At the DFT (r2SCAN) level, the Ti-Pd-Zn compound Ti3PdZn2 [P4mm] shows a ⟨V_Bader⟩(Ti) of 12.7 Å^3, a ⟨V_Bader⟩(Pd) of 19.4 Å^3 and a ⟨V_Bader⟩(Zn) of 17.2 Å^3.
At the r²SCAN+rVV10 level, Ba2La3Te6 [C2/m] shows a ⟨V_Bader⟩(Ba) of 29.6 Å^3, a ⟨V_Bader⟩(La) of 24.3 Å^3 and a ⟨V_Bader⟩(Te) of 51.7 Å^3.
At the DFT (r2SCAN) level, NdZnTl [P63/mmc] shows a ⟨V_Bader⟩(Nd) of 22.3 Å^3, a ⟨V_Bader⟩(Zn) of 20.1 Å^3 and a ⟨V_Bader⟩(Tl) of 31.7 Å^3.
At the DFT (r2SCAN) level, Er2Ru2O7 [Fd-3m] shows a ⟨V_Bader⟩(Er) of 12.2 Å^3, a ⟨V_Bader⟩(Ru) of 11.1 Å^3 and a ⟨V_Bader⟩(O) of 11.6 Å^3.
According to DFT (r2SCAN), thallium strontium aluminum fluoride (TlSr2Al2F11) [I4/mmm] has a ⟨V_Bader⟩(Tl) of 30.4 Å^3, a ⟨V_Bader⟩(Sr) of 16.0 Å^3, a ⟨V_Bader⟩(Al) of 3.0 Å^3 and a ⟨V_Bader⟩(F) of 14.1 Å^3.
At the r²SCAN+rVV10 level, Br6CaGeLi2 [C2/c] shows a ⟨V_Bader⟩(Li) of 3.9 Å^3, a ⟨V_Bader⟩(Ca) of 13.7 Å^3, a ⟨V_Bader⟩(Ge) of 18.2 Å^3 and a ⟨V_Bader⟩(Br) of 40.8 Å^3.
At the DFT (r2SCAN) level, cerium indium germanide (Ce2InGe2) [P4/mbm] shows a ⟨V_Bader⟩(Ce) of 22.8 Å^3, a ⟨V_Bader⟩(In) of 28.7 Å^3 and a ⟨V_Bader⟩(Ge) of 25.6 Å^3.
According to DFT (r2SCAN), Pd2PbBi [Cmc21] has a ⟨V_Bader⟩(Pd) of 19.0 Å^3, a ⟨V_Bader⟩(Pb) of 22.6 Å^3 and a ⟨V_Bader⟩(Bi) of 24.0 Å^3.
According to DFT (r2SCAN), H4O8P2RbTl [P21] has a ⟨V_Bader⟩(Rb) of 26.9 Å^3, a ⟨V_Bader⟩(Tl) of 30.9 Å^3, a ⟨V_Bader⟩(H) of 1.2 Å^3, a ⟨V_Bader⟩(P) of 2.9 Å^3 and a ⟨V_Bader⟩(O) of 17.5 Å^3.
According to r²SCAN+rVV10, rubidium sodium technetium bromide (RbNaTcBr6) [P-31c] has a ⟨V_Bader⟩(Rb) of 29.4 Å^3, a ⟨V_Bader⟩(Na) of 9.5 Å^3, a ⟨V_Bader⟩(Tc) of 13.9 Å^3 and a ⟨V_Bader⟩(Br) of 41.0 Å^3.
At the DFT (r2SCAN) level, Ti4GaSiC2 [P-6m2] shows a ⟨V_Bader⟩(Ti) of 9.4 Å^3, a ⟨V_Bader⟩(Ga) of 21.8 Å^3, a ⟨V_Bader⟩(Si) of 20.8 Å^3 and a ⟨V_Bader⟩(C) of 12.9 Å^3.
At the DFT (r2SCAN) level, the Nb-Co-Ir compound Nb2Co3Ir3 [Pmmm] shows a ⟨V_Bader⟩(Nb) of 11.6 Å^3, a ⟨V_Bader⟩(Co) of 11.1 Å^3 and a ⟨V_Bader⟩(Ir) of 17.4 Å^3.
According to DFT (r2SCAN), strontium calcium gold silicide (SrCaAuSi3) [Fmmm] has a ⟨V_Bader⟩(Sr) of 18.6 Å^3, a ⟨V_Bader⟩(Ca) of 14.7 Å^3, a ⟨V_Bader⟩(Au) of 30.7 Å^3 and a ⟨V_Bader⟩(Si) of 23.6 Å^3.
At the r²SCAN+rVV10 level, Ba2InTeS5 [Cmc21] shows a ⟨V_Bader⟩(Ba) of 26.4 Å^3, a ⟨V_Bader⟩(In) of 18.3 Å^3, a ⟨V_Bader⟩(Te) of 23.8 Å^3 and a ⟨V_Bader⟩(S) of 29.9 Å^3.
According to DFT (r2SCAN), rhombohedral NiSe has a ⟨V_Bader⟩(Ni) of 11.2 Å^3 and a ⟨V_Bader⟩(Se) of 20.9 Å^3.
According to DFT (r2SCAN), the Cu-Ag compound Cu8Ag [I4/mmm] has a ⟨V_Bader⟩(Cu) of 11.7 Å^3 and a ⟨V_Bader⟩(Ag) of 15.4 Å^3.
At the DFT (r2SCAN) level, the La-Co-Ag compound La8Co4Ag [C2/m] shows a ⟨V_Bader⟩(La) of 32.2 Å^3, a ⟨V_Bader⟩(Co) of 23.5 Å^3 and a ⟨V_Bader⟩(Ag) of 31.0 Å^3.
At the DFT (r2SCAN) level, B5KO9Sr [P21/c] shows a ⟨V_Bader⟩(K) of 18.7 Å^3, a ⟨V_Bader⟩(Sr) of 17.6 Å^3, a ⟨V_Bader⟩(B) of 1.4 Å^3 and a ⟨V_Bader⟩(O) of 15.6 Å^3.
According to r²SCAN+U+rVV10, francium lithium chromium chloride (Fr2LiCrCl6) [P-3m1] has a ⟨V_Bader⟩(Fr) of 40.1 Å^3, a ⟨V_Bader⟩(Li) of 3.4 Å^3, a ⟨V_Bader⟩(Cr) of 9.1 Å^3 and a ⟨V_Bader⟩(Cl) of 29.8 Å^3.
According to r²SCAN+rVV10, silver vanadium fluoride (Ag2VF8) [C2/m] has a ⟨V_Bader⟩(Ag) of 16.2 Å^3, a ⟨V_Bader⟩(V) of 5.7 Å^3 and a ⟨V_Bader⟩(F) of 13.4 Å^3.
According to DFT (r2SCAN), the Co-Ni-Pt compound CoNi2Pt [Pmm2] has a ⟨V_Bader⟩(Co) of 10.2 Å^3, a ⟨V_Bader⟩(Ni) of 10.6 Å^3 and a ⟨V_Bader⟩(Pt) of 16.4 Å^3.
According to DFT (r2SCAN), La2Fe3Co [R-3m] has a ⟨V_Bader⟩(La) of 20.6 Å^3, a ⟨V_Bader⟩(Co) of 16.8 Å^3 and a ⟨V_Bader⟩(Fe) of 16.1 Å^3.
According to DFT (r2SCAN), Sc2TaCo3 [Cmmm] has a ⟨V_Bader⟩(Sc) of 10.5 Å^3, a ⟨V_Bader⟩(Ta) of 15.4 Å^3 and a ⟨V_Bader⟩(Co) of 18.1 Å^3.
According to DFT (r2SCAN), La2Rh5InB2 [P4/mbm] has a ⟨V_Bader⟩(La) of 18.0 Å^3, a ⟨V_Bader⟩(Rh) of 17.5 Å^3, a ⟨V_Bader⟩(In) of 18.6 Å^3 and a ⟨V_Bader⟩(B) of 8.2 Å^3.
According to DFT (r2SCAN), the Pa-Cu-Sn compound PaCu2Sn [P63/mmc] has a ⟨V_Bader⟩(Pa) of 21.4 Å^3, a ⟨V_Bader⟩(Cu) of 15.2 Å^3 and a ⟨V_Bader⟩(Sn) of 23.4 Å^3.
According to DFT (r2SCAN), yttrium rhodium carbide (YRhC2) [Amm2] has a ⟨V_Bader⟩(Y) of 13.6 Å^3, a ⟨V_Bader⟩(Rh) of 17.9 Å^3 and a ⟨V_Bader⟩(C) of 10.9 Å^3.
According to DFT (r2SCAN), the Zn-Ga-Al compound ZnGa4Al4 [I4/mmm] has a ⟨V_Bader⟩(Zn) of 15.6 Å^3, a ⟨V_Bader⟩(Ga) of 18.4 Å^3 and a ⟨V_Bader⟩(Al) of 14.4 Å^3.
According to DFT (r2SCAN), AsSi2Sr5 [I4/mcm] has a ⟨V_Bader⟩(Sr) of 22.9 Å^3, a ⟨V_Bader⟩(Si) of 40.2 Å^3 and a ⟨V_Bader⟩(As) of 50.5 Å^3.
At the DFT (r2SCAN) level, the Sr-Ir-Zn compound Sr3Ir2Zn3 [Cmcm] shows a ⟨V_Bader⟩(Sr) of 20.8 Å^3, a ⟨V_Bader⟩(Ir) of 31.5 Å^3 and a ⟨V_Bader⟩(Zn) of 22.7 Å^3.
At the DFT (r2SCAN) level, the La-Ir-Pd-Ga compound LaIrPdGa2 [P4/nmm] shows a ⟨V_Bader⟩(La) of 21.2 Å^3, a ⟨V_Bader⟩(Ir) of 25.4 Å^3, a ⟨V_Bader⟩(Pd) of 20.7 Å^3 and a ⟨V_Bader⟩(Ga) of 14.5 Å^3.
At the r²SCAN+U+rVV10 level, TlCo2SnCl8 [R-3] shows a ⟨V_Bader⟩(Tl) of 33.0 Å^3, a ⟨V_Bader⟩(Co) of 12.7 Å^3, a ⟨V_Bader⟩(Sn) of 16.5 Å^3 and a ⟨V_Bader⟩(Cl) of 28.9 Å^3.
According to r²SCAN+rVV10, C8H30N4O12P4 [P-1] has a ⟨V_Bader⟩(C) of 8.5 Å^3, a ⟨V_Bader⟩(H) of 3.8 Å^3, a ⟨V_Bader⟩(P) of 3.4 Å^3, a ⟨V_Bader⟩(O) of 16.5 Å^3 and a ⟨V_Bader⟩(N) of 12.6 Å^3.